DFT results

Compound  Space group  Case  Method  Remark  Result  experimental value
Sc3SnO  P4/mbm  -  r²SCAN  -  ρλ along the worst axis 29.3 ×10⁻¹⁶ Ω m²  -
YSc3(BO3)4  R32  -  r²SCAN  -  maximum thickness-shear-mode (TSM) coupling coefficient k² 6.8 %; maximum e$_{31}$,f 1.07 C/m2; maximum energy harvesting figure of merit 10.5 GPa  -
rhombohedral BaCa$_{6}$O(PO$_{4}$)$_{4}$  R$\bar{3}$m  p-type carriers  r2SCAN + spin-orbit coupling  The holes are so heavy that they may hop rather than move in bands, which the calculation assumes  maximum power factor per unit relaxation time (PF/τ) at 300 K 8.0 ×10¹⁰ W/(m K² s); maximum power factor per unit relaxation time (PF/τ) at 600 K 6.9 ×10¹⁰ W/(m K² s); maximum power factor per unit relaxation time (PF/τ) at 900 K 5.5 ×10¹⁰ W/(m K² s)  -
Sn3SSe3Te2  P3m1  -  BEEF-vdW  -  V/N 31 Å3/atom  -
Ac2PaSnN5  Cmc21  -  r²SCAN  -  avg. Bader charge (Ac) 2.04 e; avg. Bader charge (Pa) 2.49 e; avg. Bader charge (Sn) 1.88 e; avg. Bader charge (N) -1.69 e  -
LiInMo2O8  P21/c  -  r²SCAN  -  electron occupation of the 2p subshell per oxygen atom 4.8; band center ε_2p − E$_{VBM}$ of occupied O states -1.74 eV  -
hafnium tin carbide MAX phase  -  -  r2SCAN, harmonic  -  ω$_{max}$ (r2SCAN) 606 cm^-1; minimum r2SCAN phonon frequency at cell-doubling zone-boundary points (negative if imaginary) 33 cm^-1; r2SCAN upper-to-lower edge frequency ratio of the lowest phonon band gap (1 if no gap) 2.517  -
galena (lead sulfide)  -  -  HSE  -  calculated band gap 0.9 eV  band gap = 0.41 eV (direct)
monoclinic Cs$_{3}$RbHg$_{2}$Sn$_{2}$  Pm  -  r²SCAN  -  electron DOS mass m$_{de}$ 0.98 m_0; effective conduction band density of states (300 K) 2.4e+19 per cm³; E$_{CB2}$ − E$_{CB1}$ 0.57 eV; effective mass (holes) 1.5 m_0; hole DOS effective mass 1.9 m_0; VB effective density of states at 300 K 6.4e+19 per cm³  -
Ca2AuAs2  C2/m  -  r²SCAN  -  DOS at the Fermi level (SOC included) 0.05 per eV per atom  -
r-boron nitride  R3m  (0001) in-plane biaxial strain of -1.5%  GFN1-xTB (tight binding)  -  strain energy per atom 14.63 meV atom⁻¹; mean in-plane stress (negative in compression) -17.48 GPa  -
orthorhombic RbLuFeO$_{3}$  Cmcm  -  r2SCAN+U  -  m$_{e}$* along c 0.53 m_0; effective electron mass in the a direction 0.59 m_0; effective electron mass in the b direction 0.60 m_0  -
P63/mmc BaAgP(10-10) on I-42d AgInTe2(001)  -  -  r2SCAN+rVV10  -  W$_{sep}$ 1.02 J m⁻²; shortest distance across the interface 2.51 Å; interfacial dipole energy -1.54 eV  -
CsIn2TiBr6  Cm  -  r2SCAN+U+rVV10  -  formation energy relative to the convex hull 21 meV atom⁻¹; D$_{calc}$ 4.47 g/cm^3  -
rhombohedral Ca3SiO5  R3m  -  r²SCAN  -  α$_{e}$ 2.89; e⁻ polaron binding energy 172 meV; m*$_{pol}$ (electron) 0.96 m_0; dimensionless Fröhlich hole–phonon coupling constant 7.35; average LO phonon energy 57 meV  -
cubic La$_{3}$YO$_{6}$  Ia$\bar{3}$  interchange of one La atom and one Y atom, charge: 0  r²SCAN  -  total energy change on exchanging the positions of two nearby atoms -0.10 eV  -
cubic potassium dodecahydro-closo-dodecaborate (K$_{2}$B$_{12}$H$_{12}$)  Fm$\bar{3}$  at 300 kelvin  r²SCAN  -  volumetric heat capacity at constant volume 1.40 MJ/(m³ K); heat-capacity-weighted relative anharmonic linewidth (% of phonon frequency) 2.5  -
P4$_{1}$2$_{1}$2 SiO$_{2}$(001)/Pm$\bar{3}$m RbHgF$_{3}$(100) stack  -  -  r2SCAN+rVV10  -  W$_{sep}$ 0.79 J m⁻²; shortest distance across the interface 1.60 Å; interfacial dipole energy 0.66 eV  -
orthorhombic Sr$_{2}$Mn$_{2}$O$_{4}$Te  Pnma  -  r²SCAN  -  bulk modulus K 72 GPa  -
2H-silver gallium oxide(21$\bar{3}$0) slab  P6$_{3}$/mmc  -  r2SCAN+U+rVV10  -  surface energy per unit area 1.3 J m⁻²  -
Hg4GeS6  Cc  -  r2SCAN+rVV10  -  electron DOS mass m$_{de}$ 0.11 m_0; effective conduction band density of states (300 K) 9.6e+17 per cm³; E$_{CB2}$ − E$_{CB1}$ 1.47 eV; effective mass (holes) 0.79 m_0; hole DOS effective mass 1.1 m_0; VB effective density of states at 300 K 2.7e+19 per cm³  -
cubic Ba$_{2}$LuPaO$_{6}$  Fm$\bar{3}$m  -  r²SCAN  -  formation energy relative to the convex hull 20 meV atom⁻¹; cohesive energy of the solid 6.81 eV/atom; D$_{calc}$ 7.78 g/cm^3; SOC-corrected formation energy -3.637 eV/atom  -
F$\bar{4}$3m BN(110)/Pnnm CaBr$_{2}$(110) stack  -  -  r2SCAN+rVV10  -  W$_{sep}$ 0.188 J m⁻²; shortest distance across the interface 2.91 Å; interfacial dipole energy -0.000484 eV  -
orthorhombic Zr$_{5}$Ir$_{6}$In  Immm  -  r²SCAN  -  V/N 18 Å3/atom  -
orthorhombic Sr$_{3}$ZnIn  Cmcm  -  r²SCAN  -  DOS(E$_{F}$) 0.69 per eV per atom  -
tetragonal ScTi$_{2}$V  P4/mmm  -  r²SCAN  -  avg. Bader charge (Sc) 1.09 e; avg. Bader charge (Ti) -0.06 e; avg. Bader charge (V) -0.96 e  -
orthorhombic BaSr$_{3}$Pt  Cmc2$_{1}$  -  r2SCAN+rVV10  -  ρλ along the worst axis 100 ×10⁻¹⁶ Ω m²  -
Hf2Ni4ZnIn  P-3m1  -  r²SCAN  -  DOS at the Fermi level (SOC included) 0.69 per eV per atom  -
hexagonal ScFe$_{6}$Si$_{6}$  P6/mmm  -  r²SCAN  -  unscreened free-carrier plasma energy ħω_p 2.12 eV; lowest bare plasma energy over all polarisations 1.81 eV; position of the lowest plasmon resonance 19.81 eV; solar absorptivity of the opaque material 47 %; T$_{vis}$ of a 10 nm film 25 %; bandwidth of hyperbolic dispersion 0.00 eV  -
NaCl-type potassium hydride  -  -  r2SCAN+rVV10  -  cohesive energy (E$_{c}$) 1.94 eV/atom  cohesive energy = 1.89 eV per atom
monoclinic La$_{5}$Pt$_{2}$O$_{12}$(001) slab  C2/m  -  r²SCAN  -  surface energy per unit area 1.0 J m⁻²  -
tetragonal Ag$_{2}$WSe$_{4}$  I$\bar{4}$2m  -  r2SCAN and r2SCAN+rVV10  -  largest component of the Pockels tensor 3.54 pm/V; largest product of the cubed refractive index and the Pockels coefficient 64.3 pm/V; largest electro-optic n³r normalised to the permittivity along the field 8.82 pm/V  -